Computed values

[r²SCAN+U] Co3Nb(PO4)4 (space group Pm): hydrostatic pressure coefficient of the energy gap = -15.3 meV/GPa, theoretical band-gap deformation potential dE_g/d ln V = 0.80 eV, theoretical V(∂E_g^dir/∂V) = 0.72 eV, relative change in magnetic moment per unit volumetric strain, (dM/M)/(dV/V) = 0.01, bulk modulus = 52.1 GPa
[r²SCAN] Ba5Nb3O3F20 (space group P63/m): hydrostatic pressure coefficient of the energy gap = 8.2 meV/GPa, theoretical band-gap deformation potential dE_g/d ln V = -0.44 eV, theoretical V(∂E_g^dir/∂V) = -0.10 eV, bulk modulus = 53.5 GPa
[r²SCAN+rVV10] La5AuSe8 (space group I-4): hydrostatic pressure coefficient of the energy gap = 6.5 meV/GPa, theoretical band-gap deformation potential dE_g/d ln V = -0.43 eV, theoretical V(∂E_g^dir/∂V) = -0.38 eV, bulk modulus = 65.6 GPa
[r²SCAN] Ag2SeO4 (space group Fddd): hydrostatic pressure coefficient of the energy gap = -25.1 meV/GPa, theoretical band-gap deformation potential dE_g/d ln V = 1.48 eV, theoretical V(∂E_g^dir/∂V) = 1.93 eV, bulk modulus = 59.1 GPa
[r²SCAN+rVV10] TiSn2Se6 (titanium tin selenide) (space group C2/m): hydrostatic pressure coefficient of the energy gap = -32.0 meV/GPa, theoretical band-gap deformation potential dE_g/d ln V = 0.82 eV, theoretical V(∂E_g^dir/∂V) = 3.29 eV, bulk modulus = 25.6 GPa
[r²SCAN] AgInF5 (silver indium fluoride) (space group Immm): hydrostatic pressure coefficient of the energy gap = -3.2 meV/GPa, theoretical band-gap deformation potential dE_g/d ln V = 0.24 eV, theoretical V(∂E_g^dir/∂V) = 0.24 eV, relative change in magnetic moment per unit volumetric strain, (dM/M)/(dV/V) = 0.07, bulk modulus = 74.7 GPa
[r²SCAN] Ca3Ga2Ge3O12 garnet: hydrostatic pressure coefficient of the energy gap = 50.8 meV/GPa, theoretical band-gap deformation potential dE_g/d ln V = -7.52 eV, theoretical V(∂E_g^dir/∂V) = -7.52 eV, bulk modulus = 148 GPa [measured: bulk modulus = 165 GPa (garnet, single crystal, from measured elastic constants, Brillouin scattering)]
[r²SCAN] NdTeF (space group P4/nmm) (remark: 4f levels left out): hydrostatic pressure coefficient of the energy gap = -45.1 meV/GPa, theoretical band-gap deformation potential dE_g/d ln V = 3.38 eV, theoretical V(∂E_g^dir/∂V) = 3.38 eV, bulk modulus = 74.8 GPa
[r²SCAN] Cs2Zn(SO4)2·6H2O (space group P21/c): hydrostatic pressure coefficient of the energy gap = 173 meV/GPa, theoretical band-gap deformation potential dE_g/d ln V = -4.65 eV, theoretical V(∂E_g^dir/∂V) = -4.69 eV, bulk modulus = 26.9 GPa
[r²SCAN+rVV10] C3H4BrCdN3S (space group P21/c): hydrostatic pressure coefficient of the energy gap = -43.2 meV/GPa, theoretical band-gap deformation potential dE_g/d ln V = 0.59 eV, theoretical V(∂E_g^dir/∂V) = 0.62 eV, bulk modulus = 13.5 GPa
[r²SCAN+U] Mg3Ni3MnO8 (space group R-3m): hydrostatic pressure coefficient of the energy gap = -3.4 meV/GPa, theoretical band-gap deformation potential dE_g/d ln V = 0.57 eV, theoretical V(∂E_g^dir/∂V) = 0.33 eV, relative change in magnetic moment per unit volumetric strain, (dM/M)/(dV/V) = 0.14, bulk modulus = 168 GPa
[r²SCAN+U] MnFe3O5 (manganese iron oxide) (space group Cmcm): hydrostatic pressure coefficient of the energy gap = -8.1 meV/GPa, theoretical band-gap deformation potential dE_g/d ln V = 1.48 eV, theoretical V(∂E_g^dir/∂V) = 1.47 eV, relative change in magnetic moment per unit volumetric strain, (dM/M)/(dV/V) = 0.10, bulk modulus = 182 GPa